* TlLaIn12Te20 (thallium lanthanum indium telluride) (C2), temperature: 300: Boltzmann equation in PET-MAD, on a structure that the potential relaxed and DFT didn't share of the lattice thermal conductivity that is tunnelling between modes at 300 K by the Boltzmann equation in a learned potential 23.83 %, share of the heat-carrying phonons' scattering that is by four-phonon collisions at 300 K by the Boltzmann equation in a learned potential 15.3 %, free path beyond which half of the heat is carried at 300 K by the Boltzmann equation in a learned potential 32.0 nm, lattice thermal conductivity along a at 300 K by the Boltzmann equation in a learned potential 0.38 W/(m K), lattice thermal conductivity along b at 300 K by the Boltzmann equation in a learned potential 0.25 W/(m K), lattice thermal conductivity along c at 300 K by the Boltzmann equation in a learned potential 0.40 W/(m K)
* Ta-V-W compound Ta4VW (C2/m), +1.5% shear deformation between [010] and [001]: PBEsol density of states within about 0.2 eV of the Fermi level 1.209 states/eV per atom, energy relative to the unstrained cell 0.700 meV/atom, shear stress 0.912 GPa
* Sc6Bi5Te (scandium bismuth telluride) (C2/m): r2SCAN magnetic moment 0.00 μB/atom
* Mg3Nb2O8 (Cmce), at 600 K: r2SCAN frequency below which heat is carried (50%) 75 cm-1, frequency below which heat is carried (90%) 220 cm-1
* B20 RhGe (P213): r2SCAN phonon-limited resistivity at 300 K along the best direction in r2SCAN, with any correction for spin-orbit coupling 56.57 μΩ cm
* La-Pt-Ag compound La4PtAg3 (P4/mmm): r2SCAN unscreened plasma energy of free electrons 4.45 eV, least unscreened plasma energy over polarisations 4.10 eV, lowest plasmon 10.64 eV, plasmonic quality −ε1/ε2 at 633 nm 0.03, sunlight absorbed by an opaque piece 42 %, daylight through a 10 nm film 33 %
* TaPdPtCu (I-4m2): r2SCAN states at the Fermi level per eV per atom of its element (Ta 5d) 0.94, states at the Fermi level per eV per atom of its element (Pd 4d) 0.16, states at the Fermi level per eV per atom of its element (Pt 5d) 0.16, states at the Fermi level per eV per atom of its element (Cu 3d) 0.052
* C7H10N2O2 (P-1): r2SCAN+rVV10 electron density of states mass 14 m_e, effective density of conduction states at 300 K 1.3e+21 per cm³, distance to the next conduction band 0.02 eV, hole mass 6.0 m_e, hole density of states mass 6.1 m_e, effective density of valence states at 300 K 3.8e+20 per cm³
* YGaTe3 (yttrium gallium telluride) (Ama2), valence-band holes: HSE06+SOC highest power factor over relaxation time (300 K) 3.6 ×10¹⁰ W/(m K² s), highest power factor over relaxation time (600 K) 8.1 ×10¹⁰ W/(m K² s), highest power factor over relaxation time (900 K) 13 ×10¹⁰ W/(m K² s)
* Cu4O3 (copper oxide) (I41/amd), (112)-oriented surface, half a layer of Cu2O2 termination above Cu2O: r2SCAN empty surface states below conduction bottom 0.29 eV, tensile surface stress averaged over directions 0.7 N/m
* monoclinic WO3 (P21/c), (010) surface, ending in half a plane of O over half a plane of O and W2O3, from the bulk band edges: HSE06 surface electron affinity 6.09 eV [lab value: WO3 (P21/c): surface electron affinity 6.4 eV]
* Y-Zr-Zn compound YZrZn2 (P4/mmm): HSE06 (remark: without LO-TO splitting) highest zone-center phonon 169 cm-1